Simulation summary

TiWSn2 (P-3m1) by PET-OMat, harmonic, on a structure that the potential relaxed and DFT didn't → frequency of the softest zone-centre optic mode with a machine-learning interatomic potential (negative when imaginary) 5 cm-1, highest zone-centre mode wavenumber from an ML force field neglecting LO/TO splitting 281 cm-1, MLIP-predicted frequency of the softest cell-doubling mode (negative for an unstable mode) 2 cm-1, largest imaginary phonon frequency from a machine-learning potential (given as negative, 0 if none) 0 cm-1, MLIP maximum phonon frequency 304 cm-1, average phonon frequency from a machine-learning interatomic potential 147 cm-1
Ca3Ag4Si3 (Amm2) by PET-MAD, harmonic, on a structure that the potential relaxed and DFT didn't → frequency of the softest zone-centre optic mode with a machine-learning interatomic potential (negative when imaginary) 16 cm-1, highest zone-centre mode wavenumber from an ML force field neglecting LO/TO splitting 304 cm-1, MLIP-predicted frequency of the softest cell-doubling mode (negative for an unstable mode) 8 cm-1, largest imaginary phonon frequency from a machine-learning potential (given as negative, 0 if none) 0 cm-1, MLIP maximum phonon frequency 310 cm-1, average phonon frequency from a machine-learning interatomic potential 162 cm-1